compound  space group  functional  result
rhombohedral Al<sub>6</sub>N<sub>5</sub>P  R3  r2SCAN  volume of the conventional unit cell (hexagonal axes) 422.3 Å³; number of formula units Z 3
rhombohedral CdAl<sub>2</sub>O<sub>4</sub> (cadmium aluminum oxide)  R3m  PBEsol  volume of the conventional unit cell (hexagonal axes) 458.2 Å³; number of atoms in the cell 42
tetragonal Ni<sub>3</sub>Pt<sub>4</sub>Ga intermetallic  I4/mmm  r2SCAN  volume of the conventional unit cell 215.0 Å³; number of formula units Z 2
BaI2  P-62m  r2SCAN  volume of the conventional unit cell (9 atoms) 384.6 Å³
WMoS2Se2  Pm  PBE+D3(BJ)  volume of the conventional unit cell 222.6 Å³; number of formula units Z 2
orthorhombic In<sub>2</sub>BAs<sub>2</sub>Sb  Imm2  revTPSS  volume of the conventional unit cell (12 atoms) 294.2 Å³
orthorhombic SrBiCuS<sub>3</sub> (strontium bismuth copper sulfide)  Cmcm  AM05  volume of the conventional unit cell (Z = 4) 535.8 Å³
cubic HfTiC (hafnium titanium carbide)  F-43m  r2SCAN  volume of the conventional unit cell 721.4 Å³; number of atoms in the cell 48
monoclinic Co<sub>2</sub>(CN<sub>2</sub>)<sub>3</sub>  C2/m  r2SCAN+rVV10  volume of the conventional unit cell 210.3 Å³; number of atoms in the cell 22
vacancy-ordered double perovskite Cs<sub>2</sub>TiBr<sub>6</sub>  -  r2SCAN+rVV10  volume of the conventional unit cell (Z = 4) 1201 Å³
cubic NdLaCrGa<sub>6</sub> intermetallic  F-43m  PBE  volume of the conventional unit cell (Z = 4) 726.2 Å³
orthorhombic DyAl<sub>2</sub>PBr<sub>6</sub>  Ccce  r2SCAN+rVV10  volume of the conventional unit cell 2562 Å³; number of atoms in the cell 80